formula  symmetry  system  functional  remark  result
AlGaCu₂Y  Imm2  -  r2SCAN meta-GGA  -  interband ε2 (3 eV) 11; interband ε2 (5 eV) 8.4
mawbyite (PbFe₂As₂O₁₀H₂)  -  (201) facet, O-terminated, with 2 O beneath  r²SCAN+U  -  surface energy 0.49 J/m²
Cr₄Mn₅O₁₂  P-1  -  r²SCAN+U  -  net moment 0.19 μB per atom
BiRb₃O₃  P2₁3  -  r2SCAN meta-GGA  signs depend on the cell's orientation  piezoelectric strain coefficient (d14) 9.6 pC/N
C₇H₁₆ClNO₄  P2₁  -  r²SCAN+rVV10  -  field gradient Vzz (N) 2.31 ×10²¹ V/m²; field gradient's asymmetry (N) 0.98; quadrupole coupling size (N) 1.14 MHz; highest NQR line (N) 1.14 MHz; field gradient Vzz (Cl) -2.96 ×10²¹ V/m²; field gradient's asymmetry (Cl) 0.81
Sm2C2Te  C2/c  (101) surface  r2SCAN meta-GGA  -  work function 3.09 eV
CuNiLaSi₂  I-4m2  -  r2SCAN meta-GGA  -  permittivity at 633 nm (ε1) 2.9; permittivity at 633 nm (ε2) 12
ordered Hg₀.₂₅Cd₀.₇₅Te  P-4m2  -  HSE06 + SOC  -  undoped Seebeck coefficient with scattering by density of states (600 K) -694 μV/K; undoped Seebeck coefficient with scattering by density of states (900 K) -459 μV/K
Sr2AlNbO6  Fm-3m  +3.6% uniaxial strain along [111], other dimensions held  r2SCAN meta-GGA  -  mean electron mass 0.99 electron masses
Ta6Co6Si  R-3m  -  r2SCAN meta-GGA  -  bulk modulus 253 GPa
Rb₃FrI₄  Cmmm  -  r²SCAN+rVV10  -  hole mass (along a) 2.3 m_e; hole mass (along c) 2.3 m_e; hole mass (along b) 3.8 m_e
WMnRuGa  F-43m  -  r2SCAN meta-GGA  -  unscreened plasma energy of free electrons 2.40 eV; lowest plasmon 22.94 eV; sunlight absorbed by an opaque piece 42 %; daylight through a 10 nm film 7 %; mean interband ε2 from 800 to 2500 nm 7.3
cubic Ir (111) covered by hexagonal Zr₂InN (0001), coincidence cell 3  -  -  r²SCAN+rVV10  -  work of separation 6.16 J/m²; shortest distance across 2.56 Å; contact potential -1.09 eV
ordered Al₀.₅Ga₀.₅Te₀.₂₅Se₀.₅S₀.₂₅  Pm  -  rev-vdW-DF2  doubtful: it includes the strain energy of another functional's geometry  energy of formation -0.63 eV per atom
TiYB₄  Immm  -  DFT (PBEsol)  -  longitudinal speed of sound in a polycrystal 9.848 km/s; transverse speed of sound in a polycrystal 6.411 km/s; elastic Debye temperature 967.9 K
Zr2MnFe3  P63/mmc  -  r2SCAN meta-GGA  -  net moment 1.22 μB per atom
GeTeSe  Immm  -  r²SCAN + SOC  The undoped crystal's own electrons and holes change the coefficient by 10 μV/K or more up to 10²¹ per cm³ at 300 K, up to 10²¹ at 600 K and up to 10²¹ at 900 K, and the second set's often at heavier doping and lower temperature too. Those values hang on the overlap, and on giving electrons and holes the same relaxation time. r2SCAN can close a real gap  undoped Seebeck coefficient (c, 300 K) -11 μV/K; undoped Seebeck coefficient (c, 600 K) -31 μV/K; undoped Seebeck coefficient (c, 900 K) -54 μV/K
AlGa₂RuBa  P4/mmm  -  r2SCAN meta-GGA  -  resistivity times mean free path along worst axis 24.0 ×10⁻¹⁶ Ω m²
Ba(O2)3  C2/c  -  r2SCAN meta-GGA  -  volume 16.3 Å³ per atom
MnCaKBr₅  C2/c  -  r²SCAN+U+rVV10 shifted to the HSE06 gap  -  refractive index at long wavelengths 1.73; electronic permittivity 2.98; refractive index at 589 nm 1.76; birefringence at long wavelengths 0.023; birefringence at 589 nm 0.025; Abbe number 32
ZnScGaO4  Imma  at 300 K  r2SCAN meta-GGA  -  median free path (heat carriers) 100 nm; median speed (heat carriers) 3.7 km/s; median lifetime (heat carriers) 23 ps
HgBeGe₂As₄  I-4  -  r²SCANh  -  volume 22.2 Å³ per atom
Ti3NbS8  R-3m  -  r²SCAN+rVV10  -  interband ε2 (3 eV) 3.0; interband ε2 (5 eV) 9.0
LaCsSTe  R3m  (11-20) facet, 4.5 Å thick film  HISS  -  surface ionization energy 5.37 eV